DFT results

Li2CaAs2 in P-3m1, #164 by MACE-MPA-0 (machine-learned potential) → unit cell volume (5 atoms) 106.1 Å³
Mg3CdSSeTe2 in Cm by DFT-PBEsol → volume of the unit cell (16 atoms) 461.9 Å³
InAgP2O6 in C2 by MACE-MPA-0+D3(BJ) (machine-learned potential) → unit cell volume (Z = 2) 277.3 Å³
MgIn2Se4 in Fd-3m by r2SCAN+D3(BJ)-ATM → unit cell volume 1438 Å³, number of formula units Z 8, volume per atom 25.68 Å³
HfNbMo2N4 in P3m1 by DFT-PBEsol → cell volume V (8 atoms) 82.86 Å³
GaLaTe2 in P21/m, #11 by DFT-HSE06 → volume of the conventional unit cell 236.6 Å³, number of formula units Z 2
Pd3Au4FeMn in Cm, #8 by DFT-r2SCAN → conventional cell volume (Z = 2) 284.6 Å³
AlGaAs2 in P3m1, #156 by PBE+D2 → unit-cell volume 89.64 Å³, number of atoms in the cell 4
SnFeY3 in Pm-3m, #221 by PET-OMat-S (machine-learned potential) → conventional cell volume (Z = 1) 133.3 Å³, volume per atom 26.66 Å³
TiAs in Fm-3m, #225 by DFT (LDA) → unit cell volume 131.0 Å³, number of atoms in the cell 8
NiTa7 in P4/mmm by DFT-HSE06 → unit-cell volume (Z = 1) 136.7 Å³
Ni3PtFe3 in R3m, #160 by PET-OMat-S (machine-learned potential) → cell volume (hexagonal axes, 21 atoms) 254.8 Å³
Ni3Pd3GeSi2 in Pm, #6 by MACE-MPA-0 (machine-learned potential) → conventional cell volume (9 atoms) 118.9 Å³
BiCa in P4/mmm, #123 by r2SCAN+D3(BJ) → unit-cell volume (2 atoms) 59.79 Å³
TaWRu4Rh2 in P4/mmm by PET-OMat-S (machine-learned potential) → cell volume V 116.5 Å³, number of formula units Z 1
Mg2Ge2PBi3 in C2 by DFT-r2SCAN → unit cell volume 491.2 Å³, number of formula units Z 2, volume per atom 30.70 Å³